Ti$_3$Si$_4$C$_7$ in No. 160 by r2SCAN+D3(BJ) → hole mass (harmonic mean over directions) 0.755 m_e
Sc$_8$CO$_3$S$_3$ in No. 166 by r2SCAN → permittivity at 633 nm (ε1) -3.5, permittivity at 633 nm (ε2) 8.8
MgSiP$_2$ in No. 33, Si on the Mg site by r2SCAN with HSE06 band edges (remark: further charges may be stable) → emission width at 300 K (hole capture at charge +1) 0.31 eV
MgHg2Te3 in Cmc21 by r2SCAN+rVV10 → computed band gap 0.75 eV
alpha′-Ag3In in Pm-3m, +1% uniaxial strain along [111] by BEEF-vdW (remark: doubtful: the k-mesh, or the interpolation on it, may be too coarse) → lowest optical phonon at the zone centre (negative if imaginary) 82.40 cm⁻¹
BaCoSi in No. 129 by r2SCAN+rVV10 → elastic constant (C11) 107 GPa, elastic constant (C12) 17.7 GPa, elastic constant (C13) 15.0 GPa, elastic constant (C33) 33.8 GPa, elastic constant (C44) 4.8 GPa, elastic constant (C66) 52.2 GPa
Ba2ZnAs2 in Ibam by r2SCAN+rVV10 and r2SCAN → electron Frohlich coupling 1.13, electron polaron binding 24 meV, electron polaron mass 0.60 m_e, mean longitudinal polar phonon 21 meV
BaGd$_2$PdO$_5$ in No. 127 by r2SCAN → net magnetic moment 0.00 μB per atom
CuNb2O6 in P-1 by r2SCAN shifted to the HSE06 gap → refractive index at 589 nm (at 22° from a) 2.01, refractive index at 589 nm (at 21° from c) 2.13, refractive index at 589 nm (at 34° from b) 2.30
S in No. 63, at 4 GPa by rVV10 → lowest optical phonon at the zone centre (negative if imaginary) 89.89 cm⁻¹
Nb$_2$Cu$_2$GeSi in No. 99 by r2SCAN → states at the Fermi level 0.17 per eV per atom
KAuSe$_2$O$_8$ in No. 2 by LDA (remark: doubtful) → mean electron effective mass 4.02 electron masses